{"compound": "ZnRu2O6 (zinc ruthenium oxide)", "space_group": "P42/mnm, tetragonal", "method": "r²SCAN", "critical temperature for antiferromagnetic order [K]": 572, "TMF [K]": 870, "paramagnetic Curie temperature θp [K]": -973, "energy width of the spin-wave spectrum [meV]": 201, "spin-wave velocity vsw (maximum) [km s⁻¹]": 77, "minimum spin-wave velocity [km s⁻¹]": 55}
{"compound": "intermetallic BaSrCu", "space_group": "Pm, monoclinic", "method": "r²SCAN+rVV10", "calculated VBM–CBM gap [eV]": 0.00}
{"compound": "C6H4AgN5", "space_group": "P-1", "system": "holes", "method": "r²SCAN + spin-orbit coupling", "remark": "The holes are so heavy that they may hop rather than move in bands, which the calculation assumes", "thermopower S with 1e+18 carriers/cm³ at 900 K [μV K⁻¹]": 799, "thermopower S with 1e+19 carriers/cm³ at 900 K [μV K⁻¹]": 601, "thermopower S with 1e+20 carriers/cm³ at 900 K [μV K⁻¹]": 402, "thermopower S with 1e+21 carriers/cm³ at 900 K [μV K⁻¹]": 199}
{"compound": "Ni2Sn5", "space_group": "I4/mmm", "system": "(001) surface", "method": "the study of adsorption in HSE06 (starting from r²SCAN's structures)", "hydrogen adsorption energy calculated with the HSE06 hybrid functional [eV]": 0.50}
{"compound": "Pu2HCl3", "space_group": "C2/m, monoclinic", "method": "r²SCAN", "density of states at the Fermi level with spin-orbit coupling [per eV per atom]": 0.84}
{"compound": "NbV3O8 (niobium vanadium oxide)", "space_group": "Cm, monoclinic", "method": "r²SCAN+U", "cell volume per atom [A^3/atom]": 12.2}
{"compound": "lithium osmate (LiOsO3)", "space_group": "R-3, rhombohedral", "method": "r²SCAN", "net magnetization [μB per atom]": 0.00}
{"compound": "Ba2PtGa5", "space_group": "Cmcm", "method": "r²SCAN", "worst-axis resistivity scaling figure of merit ρ0 × λ [×10⁻¹⁶ Ω m²]": 64.0}